LiPdAlF6 (P-31c) by r²SCAN → isochoric heat capacity (50 K) 23.4 J/(mol K), isochoric heat capacity (100 K) 71.1 J/(mol K), isochoric heat capacity (200 K) 143.1 J/(mol K), isochoric heat capacity (298 K) 178.2 J/(mol K), isochoric heat capacity (600 K) 210.6 J/(mol K), isochoric heat capacity (1000 K) 219.6 J/(mol K)
TaNi2As2 (P-3m1), on the lattice of HfNi2As2 by PBEsol+DMFT → electronic heat capacity coefficient γ 7.250 mJ/(mol K²)